Calculated properties

## Sn<sub>2</sub>TiO<sub>6</sub> in P4<sub>2</sub>/mnm
r²SCAN results
total magnetic moment per formula unit: 0.00 μB

## CeTh2PuS4 in P2/m
r²SCAN results
net magnetic moment: 0.00 μB/formula unit

## Mn<sub>2</sub>SSe in P-6m2
PBE results
total spin moment: 0.00 μB/formula unit

## Pt<sub>15</sub>Pd<sub>4</sub>Ru in P4/mmm
r²SCAN results
total magnetic moment: 0.00 μB/formula unit

## BaCu3Ge2 in P6/mmm
r²SCAN results
net magnetic moment per formula unit: 0.00 μB

## Ba2CuNiO4 in C2/m
PBEsol+SOC results
remark: another spin order may be lower
magnetic moment: 1.00 μB per formula unit

## BiPbTe<sub>4</sub> in P-3m1
r²SCAN+rVV10 results
magnetic moment: 0.00 μB/formula unit

## Pt<sub>3</sub>Ni<sub>2</sub>Ce in P6/mmm
PBE results
net moment per formula unit: 0.28 μB

## VCa<sub>2</sub>K<sub>3</sub>F<sub>9</sub> in P-3m1
r²SCAN+U results
net moment: 3.0 μB/formula unit

## RhRuMnGe in F-43m
vdW-DF2 results
remark: other calculations of this phase find no net moment
magnetic moment: 4.05 μB per formula unit

## AlHg<sub>8</sub>Si<sub>2</sub>AsTe<sub>16</sub> in P-4
r²SCAN+rVV10 results
total spin moment: 0.00 μB/formula unit

## Co<sub>3</sub>RbO<sub>6</sub> in C2/m
r²SCAN+U results
magnetic moment: 0.00 μB/formula unit

## Al<sub>3</sub>Pu<sub>2</sub>Ge in R-3m
r²SCAN results
net magnetic moment: 0.00 μB/formula unit

## B2 HfRu in Pm-3m
r²SCAN results
net magnetic moment: 0.00 μB per formula unit

## CrB-type CoY
r²SCAN results
net moment: 0.00 μB per formula unit

## MgInF5 in C2/c
r²SCAN results
net moment: 0.00 μB per formula unit

## Ni<sub>2</sub>Ru<sub>2</sub>CoRh in Cm
HSEsol results
remark: another spin order may be lower
total magnetic moment per formula unit: 6.20 μB

## Fe<sub>2</sub>ZrSi<sub>2</sub> in I4/mmm
PBE results
magnetic moment per formula unit: 0.00 μB

## TiCdInCl<sub>6</sub> in P312
WC results
remark: another spin order may be lower
magnetic moment: 1.00 μB/formula unit

## GaAl4B6 in R-3m
LDA results
total magnetic moment per formula unit: 0.00 μB

## ScSr<sub>2</sub>SbO<sub>6</sub> in P2<sub>1</sub>/c
r²SCAN results
total spin moment: 0.00 μB per formula unit

## LaMn2O5 in Pbam
r²SCAN+U results
magnetic moment: 0.00 μB/formula unit

## RuGdO<sub>4</sub> in P-1
r²SCAN results
magnetic moment per formula unit: 3.50 μB

## BaO (barium oxide) in P-4b2
r²SCAN results
net moment per formula unit: 0.00 μB